Computed values

Compound  Space group  Functional  Remark  Net magnetic moment [μB per formula unit]
Ni9Fe3Ta4  P-6m2  GGA-PBE  another spin order may be lower  1.38
Y2LaGe6  P-4m2  r²SCAN  -  0.00
Li3VO4·8H2O  P1  r2SCAN+rVV10  -  0.00
CoLi2Cl4  Cmmm  GGA-PBEsol  other calculations of this phase find no net moment  3.00
Pb2Ni5Ta  I4/mmm  r²SCAN  -  0.00
zinc-blende ZnPo  -  HSE  -  0.00
PbTlRbS2  P21/m  r2SCAN+rVV10  -  0.00
Sn2LiNa5  I-42d  r²SCAN  -  0.00
FeVO4 (iron(III) vanadate)  F-43m  PBE+U  -  0.00
Ni6PdCo2Fe3  Pmm2  r²SCAN  another spin order may be lower  17.03
La3FeO6  Cmc21  r²SCAN  -  5.0
Cr2CaAs2  P-3m1  rev-vdW-DF2  not the ground state  7.59
TiMgSrO4  P21/m  r²SCAN  -  0.00
NbSb3O8  Pc  r2SCAN+rVV10  -  0.00
TbTiTaN4  Pnma  r²SCAN  4f moments left out  0.00
Ge5O12H4  P-1  r2SCAN+rVV10  -  0.00
FeAlO3  R3c  GGA-PBEsol  not the ground state  5.00
AlGeSi3Te  R-3m  r2SCAN+rVV10  -  0.00
Ni4Ti3Mg  R-3m  r²SCAN  the magnetic order is undecided  0.00
CoIrV6  I4/mmm  DFT-LDA  -  0.01
PuTlKCl6  Cc  r2SCAN+U  -  4.00
In3Co2Nb3  P-62m  BLYP  another spin order may be lower  1.85
Sc3ON2  P63/mmc  r²SCAN  -  0.00
TcMg2SrN4  Pmn21  r²SCAN  -  0.00
Cu3LaAs2  C2/m  r²SCAN  -  0.00
Mg3Si2  P4/mbm  r²SCAN  -  0.00
Fe5NbP6O24  P1  r2SCAN+U  -  5.00
A15 Nb3Pt  Pm-3n  r²SCAN  -  0.00
Al9Mn2Sr  P6/mmm  GGA-PBEsol  -  2.67
Mn2NbTiSi2  Pmn21  r²SCAN  -  4.48
RhIrFeW  I-4m2  GGA-PBEsol  -  2.29
WNiB2O7  P1  r2SCAN+U  the magnetic order is undecided  2.00